Computed values

CaScTaIr$_{2}$ [I-4m2] by optB88-vdW => unit-cell volume 210.0 Å³, number of atoms in the cell 10, volume per atom 21.00 Å³
ZrMo$_{2}$C$_{2}$ [Immm] by r2SCAN+D3(BJ) => unit-cell volume (Z = 2) 132.3 Å³, volume per atom 13.23 Å³
HfZr2S4Se2 [Cm] by HSE06+D3 => conventional cell volume (18 atoms) 432.0 Å³, volume per atom 24.00 Å³
TaMoN [P4/nmm] by r2SCAN+rVV10 => unit cell volume 73.56 Å³, number of formula units Z 2
LuScMn4C4 [F222] by HSE12s => cell volume 424.4 Å³, number of atoms in the cell 40, volume per atom 10.61 Å³
ZnPbBi$_{2}$ [I-42d] by PET-OMat-S (machine-learned potential) => unit cell volume 602.9 Å³, number of formula units Z 4, volume per atom 37.68 Å³
LiLa$_{2}$CuO$_{2}$Te$_{2}$ [P-4m2] by r2SCAN+D4 => cell volume 165.2 Å³, number of atoms in the cell 8, volume per atom 20.65 Å³
CaPb2SnTe4 [P2/m] by mBEEF => cell volume 269.6 Å³, number of atoms in the cell 8
CdHg$_{3}$SSe$_{3}$ [Pm] by DFT-PBEsol => volume of the conventional unit cell (8 atoms) 222.2 Å³
Tl$_{2}$WO$_{6}$ [P2/c] by r2SCAN+U => volume of the conventional unit cell 472.7 Å³, number of formula units Z 4, volume per atom 13.13 Å³
La$_{3}$Pd$_{4}$Ga$_{4}$ [Immm] by DFT-HSE06 => unit cell volume 474.6 Å³, number of formula units Z 2
C18H12N2O4 [C2/c] by r2SCAN+rVV10 => unit cell volume 1440 Å³, number of atoms in the cell 144, volume per atom 10.00 Å³
TaVAu$_{6}$ [Cmmm] by DFT-HSE06 => cell volume (Z = 2) 276.2 Å³
Al (aluminum) by DFT-PBE => conventional cell volume 65.95 Å³, number of atoms in the cell 4
BaCu$_{2}$Se$_{4}$ [I4$_{1}$/a] by DFT-r2SCAN => volume of the conventional unit cell (Z = 4) 744.3 Å³
InGaP$_{2}$ [P3m1] by DFT-PBEsol => unit cell volume 90.87 Å³, number of formula units Z 1